Simulation summary

- Cs$_{2}$GeCl$_{5}$Br in I4mm: r2SCAN formation energy per atom -1.62 eV/atom
- Ir$_{2}$TiSc in P4/mmm: r2SCAN V$_{zz}$(Sc) 1.66 ×10²¹ V/m², scandium electric field gradient (EFG) asymmetry parameter 0.00, magnitude of e²qQ/h at the Sc site 8.83 MHz, highest Sc NQR frequency 1.89 MHz, V$_{zz}$(Ti) -0.10 ×10²¹ V/m², titanium electric field gradient (EFG) asymmetry parameter 0.00
- Sn$_{3}$MnBr$_{8}$ in R$\bar{3}$m: HSE06 magnitude of the largest Mn magnetic moment within atomic spheres 4.58 μB
- Sn$_{2}$Ru in I4/mcm, (110) surface plane, half a layer of Sn termination above Sn: r2SCAN surface energy 0.95 J/m^2